LiTlHg₂S₄ (I-42m) was studied in hybrid DFT (HSE06), where its calculated minimum vertical gap between the valence and conduction bands equals 1.33 eV, its calculated energy gap including spin-orbit interaction equals 1.32 eV and its calculated minimum vertical band gap in the presence of SOC equals 1.32 eV.
In₄AsP₃ (Amm2) was studied in r²SCAN+rVV10 (remark: without LO-TO splitting), where its highest optical phonon frequency at Γ equals 326 cm⁻¹.
potassium amidozincate (K₂Zn(NH₂)₄) (P2₁/c) was studied in DFT (r2SCAN), where its electron DOS mass mde equals 0.44 m0, its CB effective density of states at 300 K equals 7.4e+18 cm⁻³, its splitting between the lowest and second-lowest conduction bands equals 0.93 eV, its mh* equals 13 m0, its hole DOS mass mdh equals 13 m0 and its effective density of states in the valence band at 300 K equals 1.2e+21 cm⁻³.
Within r²SCAN+U, Ca₂SnVO₆ (P2₁/c) (at 600 K) is found to have a lattice thermal conductivity (κl) along [100] of 3.4 W/m-K, a lattice thermal conductivity along the b axis of 3.2 W/m-K and a lattice thermal conductivity along the c axis of 3.6 W/m-K.
Within DFT (r2SCAN), Ca₂Pd₃AgAl₄ (P-4m2) is found to have a shear elastic modulus of 19.0 GPa, a modulus of elasticity of 53.1 GPa, a Poisson's coefficient ν of 0.40, a crystallographic density Dx of 5.29 g/cm^3, a bulk modulus −V(∂P/∂V) of 88.2 GPa and a universal elastic anisotropy index of 1.9.
Cs3Pb2P7O21 (P-1) was studied in r²SCAN shifted to the HSE06 gap + spin-orbit coupling, where its photon energy hν at the 1 per micron onset of direct absorption equals 5.68 eV, its calculated absorption onset energy minus bandgap equals 0.01 eV, its photon energy hν at the 10 per micron onset of direct absorption equals 5.75 eV, its direct optical absorption coefficient α at λ = 589 nm equals 0.00 per μm and its theoretical maximum power conversion efficiency of a 0.5 μm thick solar cell from direct absorption equals 0.0 %.
PtCuZn₄ (C2/m) was studied in DFT (r2SCAN), where its plasma frequency equals 7.72 eV, its √⟨v_F²⟩ equals 10.5 ×10⁵ m/s, its ρ0λ product equals 8.94 ×10⁻¹⁶ Ω m², its ωp,min equals 7.33 eV, its maximum plasma frequency equals 7.98 eV and its ρλ along the most favorable axis equals 8.42 ×10⁻¹⁶ Ω m².
Within DFT (r2SCAN), PrEr₃S₆ (P2₁/m) is found to have an electron effective mass along b of 0.40 m0, an electron effective mass at 17° from c* of 0.89 m0 and an electron mass 17° off the a-axis of 1.4 m0.
Within hybrid DFT (HSE06), a native tin interstitial (Snᵢ) in SrSn(PO₄)₂ (C2/c) (remark: further charges may be stable) is found to have a (4+/2+) CTL above the VBM of 0.84 eV, a (4+/2+) CTL below the CBM of 4.98 eV, a (2+/0) CTL above the VBM of 3.70 eV and a (2+/0) CTL below the CBM of 2.13 eV.
PbTiAs₂O₈ (C2/m) (+4.5% biaxial strain in the (010) plane) was studied in vdW-DF2 (remark: doubtful), where its directionally averaged hole effective mass (harmonic mean) equals 2.215 m0.
Within DFT (r2SCAN), V4AlC2 (Cmcm) is found to have a product of resistivity and electron mean free path along the least favourable axis of 32.3 ×10⁻¹⁶ Ω m².
Within r²SCAN + spin-orbit coupling, holes in BiTeO4 (C2) is found to have a Seebeck coefficient at 300 K and a carrier concentration of 1e+18 cm⁻³ of 653 μV/K, a Seebeck coefficient at 300 K and a carrier concentration of 1e+19 cm⁻³ of 455 μV/K, a Seebeck coefficient at 300 K and a carrier concentration of 1e+20 cm⁻³ of 260 μV/K and a Seebeck coefficient at 300 K and a carrier concentration of 1e+21 cm⁻³ of 86 μV/K.
Within r²SCAN+D4, GeSiAs (R-3m) is found to have a volume of 22.9 Å³/atom.
Cr₂FeGa (F-43m) was studied in DFT-PBEsol (remark: doubtful), where its magnetic moment per atom equals 0.24 μB per atom.
ML PtS₂ on a Pb(111) electrode was studied in r²SCAN+rVV10, where its rigid work of separation equals 0.560 J m⁻², its interlayer spacing at the contact equals 2.82 angstrom, its WF of the contact equals 3.93 eV and its VL shift on addition of the two-dimensional layer equals 1.12 eV.
BaCaPCl (R3m) was studied in WC, where its calculated band gap Eg equals 1.30 eV.
Within SevenNet-l3i5 (machine-learned potential), HfMoSi₂C₄ (P3m1) (+2% biaxial strain in the (0001) plane) (remark: without LO-TO splitting) is found to have a highest optical phonon frequency at Γ of 883 cm⁻¹.
Y₂Pt₃P (Fmmm) was studied in DFT (r2SCAN), where its reflectance at 450 nm equals 46 %, its reflectance at 550 nm equals 52 %, its reflectance at 633 nm equals 56 % and its reflectance at 650 nm equals 56 %.
Within DFT (r2SCAN), CaPtAl₂Si (I4mm) is found to have an elastic stiffness constant C11 of 159 GPa, an elastic stiffness constant C12 of 51.3 GPa, an elastic stiffness constant C13 of 76.4 GPa, an elastic stiffness constant C33 of 188 GPa, an elastic stiffness constant C44 of 56.5 GPa and an elastic stiffness constant C66 of 60.0 GPa.
Within r²SCAN+rVV10, RbAgIBr6 (Imm2) is found to have an effective mass of electrons of 1.90 m0.
Fe8Sn2B3 (Pmmn) was studied in DFT (r2SCAN), where its elastic stiffness constant C44 equals 77.3 GPa, its elastic stiffness constant C55 equals 61.4 GPa and its elastic stiffness constant C66 equals 101 GPa.
Lead-site thallium (Tl_Pb) in lead fluoride sulfate (Pb₂(SO₄)F₂) (C2/c) (in the growth that favours it most) was studied in r²SCAN with HSE06 band edges, where its formation energy (EF = Eg/2) equals -0.76 eV.
Sb4Se3 (R-3m) was studied in r²SCAN + spin-orbit coupling (remark: The undoped crystal's own electrons and holes change the coefficient by 10 μV/K or more up to 10²⁰ per cm³ at 300 K, up to 10²⁰ at 600 K and up to 10²⁰ at 900 K, and the second set's often at heavier doping and lower temperature too. Those values, of which some even have their sign reversed, hang on the overlap, and on giving electrons and holes the same relaxation time. r2SCAN can close a real gap. HSE06 gives these bands no gap), where its electrical conductivity per relaxation time σ/τ of the undoped material at 300 K equals 21 ×10¹⁸ per Ω m s, its electrical conductivity per relaxation time σ/τ of the undoped material at 600 K equals 20 ×10¹⁸ per Ω m s and its electrical conductivity per relaxation time σ/τ of the undoped material at 900 K equals 21 ×10¹⁸ per Ω m s.
KSn2Br5 (I4/mcm) was studied in r²SCAN+rVV10, where its m* of holes parallel to the (001) plane equals 2.0 m0 and its hole effective mass along [001] equals 1.5 m0.
Within r²SCAN+rVV10 with HSE06 band edges, P on Se's site in CsSnSe3 (P-1) (site 2i at 0.19 0.62 0.61) is found to have a (1+/0) CTL above the VBM of 0.91 eV, a (1+/0) CTL below the CBM of 0.98 eV, a (0/1-) CTL above the VBM of 1.39 eV and a (0/1-) CTL below the CBM of 0.51 eV.
MgNi₆P₄ (P-6m2) was studied in DFT (r2SCAN), where its optical absorption per unit volume of a small spherical particle in water between 400 and 700 nm equals 17 μm²/μm³ and its optical absorption per unit volume of a small spherical particle in water between 700 and 1350 nm equals 6.8 μm²/μm³.
amorphous Hf72Si28 oxynitride with 18% N was studied in r²SCAN+rVV10 (remark: a learned potential made the glass), where its dens. equals 7.700 g/cm^3, its modulus of elasticity equals 135.027 GPa, its average coordination number of the cations equals 5.597, its average distance between bonded atoms equals 2.024 angstrom and its formation energy per atom equals -3.096 eV/atom.
Within r²SCAN+rVV10, a (001)-oriented surface of Pt2Mo-type MoNi₂ (Immm) (no spin) is found to have a γ_surf of 3.22 J m⁻².
Na₃UV₂S₆ (C2/m) was studied in hybrid DFT (HSE06), where its calculated minimum vertical gap between the valence and conduction bands equals 1.54 eV.
Within r²SCAN+rVV10, C₁₄H₁₂Cl₂N₂ (P2₁/c) is found to have an E_form of -0.01 eV/atom.
Within DFT (r2SCAN), Nb₂Ni (I4/mcm) (+1.6% biaxial strain in the (100) plane) (remark: without LO-TO splitting) is found to have a highest optical phonon frequency at Γ of 294 cm⁻¹.
SrMgMn(PO₄)₂ (P-1) was studied in r²SCAN+U, where its Vzz at the Sr nucleus equals -8.85 ×10²¹ V/m², its ηQ(Sr) equals 0.60, its magnitude of CQ(Sr) equals 65.3 MHz, its highest NQR transition frequency for Sr equals 10.5 MHz, its Vzz at the Mg nucleus equals -2.16 ×10²¹ V/m² and its ηQ(Mg) equals 0.09.